Crystal; Symmetry; System; Theory; Remark; Result; experiment
Cs4KLiFe2F12; R-3m; -; r2SCAN; -; largest spin moment on one atom 4.142 μB; -
monoclinic Na2FeGeS4; #5; spin-parallel state; HSE06; -; largest spin moment on one atom 3.455 μB; -
orthorhombic CoNi3Se2S2; #35; (1,1) superlattice; HSE06; doubtful; largest spin moment on one atom 2.167 μB; -
trigonal InMnGaF6; #149; ε_biax = +3% in the (0001) plane, all other strains zero; AM05; -; "largest spin moment on one atom 4.630 μB; energy relative to the unstrained cell 10.71 meV/atom; mean in-plane stress, positive in tension 3.215 GPa"; -
triclinic MgCdCoAs2O8; #1; biaxial ε∥ = +1.6%, (001) plane; HLE17; -; largest spin moment on one atom 2.667 μB; -
CuAl2O4 spinel; -; -1% [001] uniaxial strain; HSE06; -; largest spin moment on one atom 0.817 μB; -
orthorhombic MnGa2SbO8; #65; at 20 GPa; HSEsol; -; largest spin moment on one atom 2.469 μB; -
monoclinic Mg2Sc2MoWO8; #12; ε = +1.5% along [010], all other strain components zero; vdW-DF2; "not the ground state; doubtful: the run may have ended in a false, metastable or unconverged electronic or spin state"; largest spin moment on one atom 0.000 μB; -
rhombohedral LuOsH6; #166; -; PBEsol; doubtful: the result may have an error that comes from the set-up or the analysis; largest spin moment on one atom 0.215 μB; -
MnS2; R-3m; +2.4% biaxial strain in the (0001) plane; r2SCAN+rVV10; -; "largest spin moment on one atom 3.203 μB; energy relative to the unstrained cell 10.61 meV/atom; mean in-plane stress, positive in tension 3.346 GPa"; unstrained MnS2 (pyrite, Pa-3): ordered moment 5 μB (for Mn)
trigonal CaInVF6; #149; -1.5% [0001] uniaxial strain; HSE06; -; "largest spin moment on one atom 1.662 μB; energy relative to the unstrained cell 0.268 meV/atom; uniaxial stress, positive in tension -0.310 GPa"; -
monoclinic HNiOCl; #8; up-up-down spin configuration; PBEsol; -; "largest spin moment on one atom 1.472 μB; energy relative to the parallel start -12.38 meV per Ni atom"; -